SrGaAs (Pnma) was studied in r²SCAN+rVV10, where its C_V at 50 K equals 29.4 J/(mol K), its C_V at 100 K equals 55.5 J/(mol K), its C_V at 200 K equals 69.0 J/(mol K), its C_V at 298 K equals 72.0 J/(mol K), its C_V at 600 K equals 74.1 J/(mol K) and its C_V at 1000 K equals 74.7 J/(mol K).
Within r²SCAN+U, CrSnO(BO3) (Pnma) is found to have a C_V at 50 K of 16.1 J/(mol K), a C_V at 100 K of 44.1 J/(mol K), a C_V at 200 K of 88.9 J/(mol K), a C_V at 298 K of 116.2 J/(mol K), a C_V at 600 K of 151.9 J/(mol K) and a C_V at 1000 K of 165.2 J/(mol K).
Within DFT-r2SCAN, Ti2GeSi3 (Pmmn) is found to have a C_V at 50 K of 12.6 J/(mol K), a C_V at 100 K of 55.2 J/(mol K), a C_V at 200 K of 110.4 J/(mol K), a C_V at 298 K of 129.6 J/(mol K), a C_V at 600 K of 144.6 J/(mol K) and a C_V at 1000 K of 147.6 J/(mol K).
chalcopyrite CuGaSe2 (I-42d) was studied in DFT-r2SCAN, where its C_V at 50 K equals 33.2 J/(mol K), its C_V at 100 K equals 66.0 J/(mol K), its C_V at 200 K equals 88.4 J/(mol K), its C_V at 298 K equals 94.4 J/(mol K), its C_V at 600 K equals 98.4 J/(mol K) and its C_V at 1000 K equals 99.2 J/(mol K).
Within DFT-r2SCAN, NaAlP2S6 (Fdd2) is found to have a C_V at 50 K of 46 J/(mol K), a C_V at 100 K of 110 J/(mol K), a C_V at 200 K of 180 J/(mol K), a C_V at 298 K of 210 J/(mol K), a C_V at 600 K of 238 J/(mol K) and a C_V at 1000 K of 245 J/(mol K).
Ca10(AsO4)6Se (P-3) was studied in DFT-r2SCAN, where its C_V at 50 K equals 148 J/(mol K), its C_V at 100 K equals 373 J/(mol K), its C_V at 200 K equals 640 J/(mol K), its C_V at 298 K equals 779 J/(mol K), its C_V at 600 K equals 939 J/(mol K) and its C_V at 1000 K equals 988 J/(mol K).
Within DFT-r2SCAN, Sn(PO4)F (Pnma) is found to have a C_V at 50 K of 19.6 J/(mol K), a C_V at 100 K of 50.4 J/(mol K), a C_V at 200 K of 93.1 J/(mol K), a C_V at 298 K of 118.3 J/(mol K), a C_V at 600 K of 152.6 J/(mol K) and a C_V at 1000 K of 165.2 J/(mol K).
Within DFT-r2SCAN, gamma-Li3VO4 is found to have a C_V at 50 K of 12.0 J/(mol K), a C_V at 100 K of 44.0 J/(mol K), a C_V at 200 K of 105.6 J/(mol K), a C_V at 298 K of 140.8 J/(mol K), a C_V at 600 K of 180.0 J/(mol K) and a C_V at 1000 K of 192.0 J/(mol K).